orthorhombic Cs2Pb3S4 (Ibam) by r²SCAN+rVV10 => cell volume 1264 Å³, number of atoms in the cell 36, volume per atom 35.11 Å³